DFT results

r²SCAN+rVV10 run on TiNbSi2 (Fm-3m) finished: cell volume (Z = 4) = 243.7 Å³
DFT (r2SCAN) run on MoAl (Cmmm) finished: cell volume = 60.45 Å³, number of formula units Z = 2
optB88-vdW run on Ag2CrO4 (Pnma) finished: cell volume (Z = 4) = 390.3 Å³
DFT (PBEsol) run on ordered AlSb0.25P0.75 (No. 38) finished: cell volume (16 atoms) = 358.3 Å³
PET-OMat-S (machine-learned potential) run on VTi2HfO8 (No. 21) finished: cell volume = 295.0 Å³, number of formula units Z = 2
DFT-LDA run on YSc3O6 (R3) finished: cell volume (hexagonal axes) = 352.7 Å³, number of formula units Z = 3
r²SCAN+U run on Cr7Ba8TlF40 (No. 1) finished: cell volume (56 atoms) = 794.6 Å³
DFT (PBE) run on ScAuSe2 (No. 141) finished: cell volume (16 atoms) = 364.1 Å³
DFT (PBEsol) run on TaZr3Mg5 (No. 44) finished: cell volume = 387.1 Å³, number of formula units Z = 2, volume per atom = 21.51 Å³
PET-OMat-S (machine-learned potential) run on Al2Ru12Ge (No. 87) finished: cell volume (Z = 2) = 417.9 Å³
DFT (r2SCAN) run on Zr4C2SbS (No. 187) finished: cell volume = 134.1 Å³, number of atoms in the cell = 8
hybrid DFT (HSE06) run on ZnB2O4 (No. 5) finished: cell volume = 137.9 Å³, number of atoms in the cell = 14
GFN1-xTB (tight binding) run on AlGa2P3 (No. 156) finished: cell volume = 132.7 Å³, number of formula units Z = 1
PET-OMat-S (machine-learned potential) run on SnMgLi2 (No. 216) finished: cell volume = 312.0 Å³, number of atoms in the cell = 16
DFT (PBEsol) run on ZnMgSiO4 (No. 74) finished: cell volume (28 atoms) = 267.4 Å³
r²SCAN+rVV10 run on WMgSe4 (No. 82) finished: cell volume = 345.0 Å³, number of atoms in the cell = 12
hybrid DFT (HSE06) run on BiCdO2I (No. 107) finished: cell volume = 208.8 Å³, number of atoms in the cell = 10
MACE-MPA-0 (machine-learned potential) run on Sc3Y2SiTe5 (No. 12) finished: cell volume (22 atoms) = 637.1 Å³, volume per atom = 28.96 Å³
hybrid DFT (HSE06) run on Sn4AuIr (No. 123) finished: cell volume (6 atoms) = 138.1 Å³
DFT (PBE) run on Pd2RhHf2Si2 (No. 55) finished: cell volume = 224.7 Å³, number of atoms in the cell = 14
DFT (r2SCAN) run on RhBa2H6 (No. 225) finished: cell volume (Z = 4) = 520.6 Å³
MEAM (force field) run on Co2FeCr (No. 12) finished: cell volume = 181.9 Å³, number of atoms in the cell = 16
DFT (r2SCAN) run on PdSr2O3 (No. 71) finished: cell volume = 181.0 Å³, number of atoms in the cell = 12, volume per atom = 15.08 Å³
MACE-MPA-0 (machine-learned potential) run on ordered In0.75Al0.25Sb (No. 160) finished: cell volume (hexagonal axes, 24 atoms) = 827.6 Å³
mBEEF run on Hf4PdAl (I422) finished: cell volume (Z = 2) = 230.4 Å³
DFT (r2SCAN) run on LaSrN4 (No. 5) finished: cell volume = 179.4 Å³, number of atoms in the cell = 12, volume per atom = 14.95 Å³
optB88-vdW run on InSb2S4Cl (C2/m) finished: cell volume (Z = 4) = 793.9 Å³
DFT (r2SCAN) run on B6AsN4 (No. 147) finished: cell volume = 674.5 Å³, number of atoms in the cell = 66
hybrid DFT (HSE06) run on Al2SSe2 (No. 109) finished: cell volume (20 atoms) = 547.8 Å³, volume per atom = 27.39 Å³
DFT (r2SCAN) run on CaO3 (Aea2) finished: cell volume (16 atoms) = 192.8 Å³
DFT (r2SCAN) run on Heusler FeCo2Si finished: cell volume (16 atoms) = 175.2 Å³
hybrid DFT (HSE06) run on SnAc2Se3 (No. 115) finished: cell volume (6 atoms) = 176.6 Å³